{"compound": "lutetium aluminum garnet", "space_group": "Ia-3d, cubic", "system": "V_Lu⁰ center, Lu-rich", "method": "r2SCAN", "unrelaxed defect formation energy [eV]": 15.78, "Δμ_tot [Bohr magnetons]": 3}
{"compound": "C4H14Cl2N2S2Te", "space_group": "P-1, triclinic", "method": "r2SCAN+rVV10", "n(Te 5s) per atom summed over filled states": 1.9, "centre of gravity of the occupied Te 5s states with respect to the top of the valence band [eV]": -10.17, "n(Te 5p) per atom summed over filled states": 3.6, "centre of gravity of the occupied Te 5p states with respect to the top of the valence band [eV]": -1.88, "n(S 3p) per atom summed over filled states": 4.2, "centre of gravity of the occupied S 3p states with respect to the top of the valence band [eV]": -2.44}